Computed values

| compound | symmetry | case | method | remark | result |
|---|---|---|---|---|---|
| TaCo$_2$B$_4$ | #71 | - | r2SCAN | - | computed band gap including spin-orbit coupling 0.00 eV |
| Ag(O2)F | P21 | - | r2SCAN+rVV10 | - | single-crystal elastic constant C11 71.3 GPa; single-crystal elastic constant C12 31.0 GPa; single-crystal elastic constant C13 27.1 GPa; single-crystal elastic constant C22 41.8 GPa; single-crystal elastic constant C23 25.5 GPa; single-crystal elastic constant C33 39.2 GPa |
| Ca3Ni6P5 | Pmmn | - | r2SCAN | - | volume 14.6 A^3/atom |
| BaPdCuAl5 | Imm2 | - | r2SCAN | - | wavelength of the dip in R(λ) 720 nm; dip reflectivity R$_{dip}$ 53 % |
| Mg$_3$Cu$_3$S$_4$Te$_2$ | #156 | at 1 GPa | PET-OMat-S (machine-learned potential) | without LO-TO splitting | highest Γ-point phonon frequency 395 cm-1 |
| CrPd$_3$ | #139 | - | r2SCAN | - | N_3d(E$_F$) of Cr in states/(eV·Cr atom) 1.39; N_4d(E$_F$) of Pd in states/(eV·Pd atom) 0.79 |
| InSeF | #12 | (1 0 0) surface, Se termination above F | r2SCAN+rVV10 | - | cleavage energy 17.2 meV Å⁻²; azimuthally averaged tensile surface stress 0.3 N/m |
| Tl$_3$Bi$_2$ScS$_6$ | #12 | - | r2SCAN shifted to the HSE06 gap + spin-orbit coupling | - | long-wavelength refractive index 3.43; high-frequency relative permittivity 11.8; refractive index at 589 nm 4.52; double refraction at long wavelengths 0.046; refractive-index anisotropy at 589 nm 0.125; direct absorption edge (α = 1 μm⁻¹) 1.67 eV |